Task: estimate the r2SCAN with HSE06 band edges result for a Nd vacancy defect in neodymium erbium sulfide (NdEr3S6) [P2_1/m, #11] (remark: further charges may be stable; 4f levels left out).
Answer: (+1/-1) thermodynamic transition level above the valence band edge 0.61 eV, (+1/-1) thermodynamic transition level below the conduction band edge 1.19 eV, (-1/-3) thermodynamic transition level above the valence band edge 0.95 eV and (-1/-3) thermodynamic transition level below the conduction band edge 0.85 eV

Task: estimate the r2SCAN result for the La-Pt-Zn compound LaPt2Zn2 [P4/mmm, #123].
Answer: lowest Γ-point phonon frequency excluding acoustic modes (imaginary reported as negative) 69.07 cm⁻¹, phonon-limited in-plane resistivity ρab at 300 K 16.03 micro-ohm cm, c-axis ρe-ph at 300 K 41.24 micro-ohm cm, total EPC strength λ 0.516 and mean free path of electrons at 300 K 6.625 nm

Task: estimate the HSE06 with spin–orbit coupling result for Cd2ZnTe3 [Cc].
Answer: undoped thermopower at 900 K with ∇T along the direction of best electrical conduction -522 μV/K, Seebeck coefficient α without doping (second most conductive axis, T = 900 K) -520 μV/K and intrinsic thermopower along the third most conductive direction at 900 K -518 μV/K

Task: estimate the r2SCAN result for AgBi(CO3)2 [C2/c] (remark: elastically unstable).
Answer: elastic stiffness constant C46 8.2 GPa

Q: What does r2SCAN give for magnesium plutonium nitride (MgPuN2) [C2/m, #12]?
A: The me* (7° from [100]) is 8.8 m_0, the electron effective mass along b is 11 m_0 and the electron effective mass me* at 7° from the (001) normal is 27 m_0.

Task: estimate the SG4 result for FrYO2 [P63/mmc].
Answer: mean electronic dielectric constant ε∞ 4.473, long-wavelength index of refraction (isotropic average) 2.115 and Δn (ne − no) -0.055

Task: estimate the r2SCAN+U result for calcium bismuth manganese oxide (Ca2BiMnO6) [Cmc2_1, #36] (at 300 K).
Answer: phonon frequency below which 50% of the heat is carried for a grain size of 100 nm 49 cm⁻¹ and phonon frequency below which 90% of the heat is carried for a grain size of 100 nm 373 cm⁻¹

Q: What does r2SCAN give for O3-type sodium ferrite (remark: not the ground state)?
A: The heat of formation is -1.77 eV per atom.
Measurements on it find a formation enthalpy of -698 kJ/mol (trigonal, 298 K).

Task: estimate the MACE-MPA-0 (machine-learned potential) result for strontium indium aluminum germanide (SrInAlGe2) [P3m1, #156] (remark: without LO-TO splitting).
Answer: maximum zone-center phonon frequency (no LO-TO splitting) 212 cm⁻¹

Task: estimate the r2SCAN result for SrCa4(PO4)3F [P6_3, #173].
Answer: splitting of the top two valence bands 0.00 eV

Task: estimate the r2SCAN result for Rb2AgSc3F12 [R-3m].
Answer: ΔE_hull 48 meV/atom, cohesive energy (E_coh) 5.14 eV per atom and volumetric mass density 3.43 g/cm³

Task: estimate the r2SCAN result for the Cu-Al compound CuAl [C2/m, #12].
Answer: Drude plasma frequency 6.44 eV, Fermi-surface rms average of vF 9.44 ×10⁵ m/s, λ × ρ0 12.0 ×10⁻¹⁶ Ω m², minimum plasma frequency 5.91 eV, maximum plasma energy ħω_p 7.21 eV and figure of merit ρλ along the optimal transport axis 10.0 ×10⁻¹⁶ Ω m²

Task: estimate the HSE06 result for strontium calcium ruthenium oxide (Sr2CaRuO6) [P2_1/c, #14].
Answer: calculated Eg 1.07 eV

Q: What does r2SCAN+rVV10 give for potassium cobalt uranium selenide (KCoUSe3) [Cmcm, #63] (at 300 K)?
A: The 50% thermal conductivity accumulation frequency is 40 cm⁻¹ and the 90% thermal conductivity accumulation frequency is 110 cm⁻¹.

Q: What does r2SCAN with spin–orbit coupling give for free holes in BaCaGeO4 [P2_1/m, #11]?
A: The Seebeck coefficient at 300 K and a carrier concentration of 1e+18 cm⁻³ is 713 μV/K, the Seebeck coefficient at 300 K and a carrier concentration of 1e+19 cm⁻³ is 514 μV/K, the Seebeck coefficient at 300 K and a carrier concentration of 1e+20 cm⁻³ is 316 μV/K and the Seebeck coefficient at 300 K and a carrier concentration of 1e+21 cm⁻³ is 117 μV/K.

Task: estimate the r2SCAN result for the Pt-Cu-Au compound PtCu6Au5 [Immm, #71].
Answer: NN Pt–Cu separation 2.66 angstrom and NN Cu–Au separation 2.67 angstrom

Task: estimate the r2SCAN result for YAl [Cmcm].
Answer: smallest aluminum–aluminum separation d_min 2.70 angstrom and NN Y–Al separation 3.05 angstrom

Task: estimate the Boltzmann equation in r2SCAN result for tin vanadium oxide (SnVO4) [I4_1md, #109] (temperature: 300) (remark: without scattering by spins).
Answer: r2SCAN direction-averaged lattice thermal conductivity κL at 300 K 2.88 W/m·K, minimum over directions of the lattice thermal conductivity κl at 300 K from r2SCAN Boltzmann transport 2.72 W/m·K and ratio of largest to smallest principal lattice thermal conductivity at 300 K from the phonon Boltzmann equation at the r²SCAN level 1.08

Q: What does r2SCAN+rVV10 give for glassy Si0.7Al0.22Zr0.08OxNy (N/(N+O) = 0.44) (remark: a learned potential made the glass)?
A: The gravimetric density is 3.107 g/cm³, the Young's modulus is 151.133 GPa, the mean cation coordination number is 4.167, the mean bond distance is 1.769 angstrom and the formation energy E_f is -2.144 eV per atom.

Task: estimate the PBE0 result for N incorporated on the O sublattice paired with Ti incorporated on the Hf sublattice in hafnon (hafnium(IV) silicate).
Answer: pair binding energy for N_O^{•••} + Ti_Hf^{×} → (N_O–Ti_Hf)^{•••} (positive means attraction) 1.49 eV, pair binding energy for N_O^{••} + Ti_Hf^{×} → (N_O–Ti_Hf)^{••} (positive means attraction) 0.93 eV, pair binding energy for N_O^{•} + Ti_Hf^{×} → (N_O–Ti_Hf)^{•} (positive means attraction) 0.73 eV, pair binding energy for N_O^{×} + Ti_Hf^{×} → (N_O–Ti_Hf)^{×} (positive means attraction) 0.28 eV, pair binding energy for N_O′ + Ti_Hf^{×} → (N_O–Ti_Hf)′ (positive means attraction) 0.67 eV and pair binding energy for N_O′ + Ti_Hf′ → (N_O–Ti_Hf)′′ (positive means attraction) -0.40 eV

Q: What does r2SCAN give for HgScNpO6 [P312]?
A: The ΔE_hull is 104 meV/atom, the cohesive energy (E_coh) is 5.28 eV per atom, the volumetric mass density is 7.68 g/cm³ and the ΔEf with SOC is -2.440 eV per atom.

Q: What does HSE06 give for the Ba-Sr-Zn-Sn compound BaSrZn2Sn2 [P-3m1, #164]?
A: The calculated Eg is 0.00 eV.

Task: estimate the DD-r2SCANH+SOC result for W2S3Se [R3m].
Answer: calculated Eg 1.23 eV

Task: estimate the r2SCAN+rVV10 with HSE06 band edges result for the cubic Ca3SnO(100)/monoclinic ZnWO4(010) interface.
Answer: ΔEv (Ca3SnO relative to ZnWO4) 4.64 eV and ΔEc (Ca3SnO relative to ZnWO4) 0.535 eV